Calculated properties

compound	symmetry	case	functional	remark	result	lab value
Ba(O2)F3	P-1	-	HSE06	-	electronic permittivity 2.64; refractive index 1.62; birefringence 0.461; reflectance below the gap 0.057; electronic polarisability 8.42 Å³ per formula unit	-
YPaSe4	C2/m	at 600 K	r2SCAN+rVV10	-	lattice thermal conductivity within one 100 nm grain (a) 1.1 W/(m K); lattice thermal conductivity within one 100 nm grain (b) 3.1 W/(m K); lattice thermal conductivity within one 100 nm grain (c) 2.6 W/(m K)	-
Cu<sub>2</sub>TeBr<sub>8</sub>	C2/m, no. 12	-	r2SCAN+rVV10	-	exfoliation energy 10.9 meV/Å²; exfoliation energy 67 meV/atom; layer ionisation energy 6.43 eV	-
Ba<sub>4</sub>RbSb<sub>3</sub>O	I4/mcm, no. 140	-	r2SCAN and r2SCAN+rVV10	-	highest polar longitudinal frequency 325 cm-1	-
Ti6ON5	C2/m	-	r²SCAN	-	field gradient Vzz (O) 0.31 ×10²¹ V/m²; field gradient's asymmetry (O) 0.87; quadrupole coupling size (O) 0.192 MHz; highest NQR line (O) 0.052 MHz	-
Al<sub>8</sub>Fe<sub>2</sub>La	Pbam, no. 55	-	r²SCAN	-	shear modulus 76.4 GPa; Young's modulus 181 GPa; Poisson ratio 0.19; density 4.24 g/cm³; hydrostatic bulk modulus 96.5 GPa; universal anisotropy index 0.08	-
TlFr<sub>2</sub>SbI<sub>6</sub>	Fm-3m, no. 225	-	r2SCAN+rVV10	-	mean electron effective mass 0.22 m_e	-
Au<sub>3</sub>Y	Pmmn, no. 59	-	rVV10	-	formation energy -0.74 eV/atom	-
CoRuLaB<sub>2</sub>	I-4m2, no. 119	-	PBEsol	-	density of states within about 0.2 eV of the Fermi level 0.332 states/eV per atom; shear modulus (Hill average) 69.56 GPa; Young's modulus (Hill average) 177.6 GPa; elastic constant C11 283.8 GPa; elastic constant C12 101.7 GPa; elastic constant C13 70.26 GPa	-
Bi<sub>2</sub>CdSrRb<sub>2</sub>	Pmc2<sub>1</sub>, no. 26	-	r2SCAN+rVV10	-	field gradient Vzz (Sr) 1.80 ×10²¹ V/m²; field gradient's asymmetry (Sr) 0.18; quadrupole coupling size (Sr) 13.3 MHz; highest NQR line (Sr) 2.21 MHz; field gradient Vzz (Cd) -3.70 ×10²¹ V/m²; field gradient's asymmetry (Cd) 0.96	-
Pnnm CaCl2(110) on R-3c FeBO3(0001)	-	-	r2SCAN+rVV10	-	work of separation 0.64 J/m²; shortest distance across 2.29 Å; interface dipole 0.83 eV	-
Ni5O6	C2/m	at 600 K	r2SCAN+U	-	lattice thermal conductivity 5.6 W/(m K); isotopically pure lattice thermal conductivity 5.6 W/(m K); lattice thermal conductivity in 100 nm grains 4.3 W/(m K); lattice thermal diffusivity 1.4 mm²/s; isochoric heat capacity 4.03 MJ/(m³ K); heat capacity weighted anharmonic linewidth percent of frequency 3.5	-
Te<sub>3</sub>SeO<sub>8</sub>	P-1, no. 2	electron carriers	r2SCAN + SOC	-	highest power factor over relaxation time (300 K) 6.0 ×10¹⁰ W/(m K² s); highest power factor over relaxation time (600 K) 13 ×10¹⁰ W/(m K² s); highest power factor over relaxation time (900 K) 16 ×10¹⁰ W/(m K² s)	-
V<sub>2</sub>BaSb<sub>2</sub>	P-1, no. 2	-	r²SCAN	-	formation energy -0.60 eV/atom	-
Hg2Cd4SeTe5	P3m1	-	PET-OMat-S (machine-learned potential)	without LO-TO splitting	highest zone-center phonon frequency 155 cm-1	-
C<sub>14</sub>H<sub>26</sub>AuF<sub>6</sub>N<sub>10</sub>Ni<sub>2</sub>O<sub>4</sub>P	P-1, no. 2	-	r2SCAN+rVV10	-	sizes of spin moments (with spin-orbit coupling, Ni) 1.60 μB	-
Ga<sub>2</sub>Ni<sub>2</sub>CaB	P4/mmm, no. 123	-	r²SCAN	-	colour CIELAB (L*) 74; colour CIELAB (a*) -2; colour CIELAB (b*) 6; colour CIELAB (C*) 6	-
AlScLi<sub>2</sub>S<sub>4</sub>	C2, no. 5	-	r²SCAN	-	volume 17.5 Å³/atom	-
AgVO<sub>5</sub>As	C2/c, no. 15	-	r2SCAN+U	-	electron mass (at 3° from c) 0.61 m_e; electron mass (at 3° from the normal to the bc plane) 8.7 m_e	-
V3InSb5	P6/mmm	-	r2SCAN+rVV10	-	interband ε2 (0.5 eV) 45; interband ε2 (0.75 eV) 43; interband ε2 (1 eV) 28; interband ε2 (1.25 eV) 23; interband ε2 (1.5 eV) 25; interband ε2 (2 eV) 19	-
HgZnS2	P-4m2	Al on Zn's site	r2SCAN with HSE06 band edges	-	transition level above valence band (+1/0) 1.53 eV; transition level below conduction band (+1/0) 0.01 eV	-
In(101)/WS<sub>2</sub>(0001) interface	-	-	r2SCAN+rVV10	-	shortest distance across 3.14 Å; interface dipole -0.435 eV	-
cubic lead zirconate	Pm-3m, no. 221	-	r²SCAN	-	bulk modulus 171 GPa	PbZrO3 (orthorhombic perovskite, Pbam): bulk modulus = 154 GPa
MgPt/HfO<sub>2</sub>	-	-	r2SCAN with HSE06 band edges	a learned potential made the glass; doubtful	hole barrier 4.08 eV	-
Ga<sub>3</sub>RhSc<sub>3</sub>	C2/m, no. 12	-	r²SCAN	-	states at the Fermi level per eV per atom of its element (Sc 3d) 0.59; states at the Fermi level per eV per atom of its element (Rh 4d) 0.30; states at the Fermi level per eV per atom of its element (Ga 4s) 0.015; states at the Fermi level per eV per atom of its element (Ga 4p) 0.28	-
ordered AuAlSe<sub>0.5</sub>S<sub>1.5</sub>	C2, no. 5	in the Ag<sub>2</sub>Al<sub>2</sub>SeS<sub>3</sub> lattice	HSE06	-	lowest optical phonon at the zone centre (negative if imaginary) 10.11 cm⁻¹	-
C4H12N2O8P2Zn2	P-1	-	r2SCAN+rVV10	-	formation energy -1.03 eV/atom	-
ZnIrMo	P4mm, no. 99	-	r2SCAN+SOC	-	volume 14.4 Å³/atom	-
ZnCa<sub>3</sub>O<sub>4</sub>	I4/mmm, no. 139	-	MACE-MPA-0 (machine-learned potential)	-	lowest optical phonon at the zone centre (negative if imaginary) -126.7 cm⁻¹	-
Ra2CrN3	P-1	-	r²SCAN	-	mean Bader basin volume (Ra) 28.1 Å³; mean Bader basin volume (Cr) 8.4 Å³; mean Bader basin volume (N) 17.1 Å³	-
FeMoV<sub>6</sub>	Cmmm, no. 65	-	r²SCAN	-	states at the Fermi level 1.05 per eV per atom	-
CuBaSi<sub>2</sub>P<sub>3</sub>	P2<sub>1</sub>/m, no. 11	vacant P site (Va<sub>P</sub>), 4f position, fractional coordinates 0.38, 0.55, 0.25, optimal growth conditions for forming this defect	r2SCAN with HSE06 band edges	-	formation energy with Fermi level in mid gap 1.74 eV	-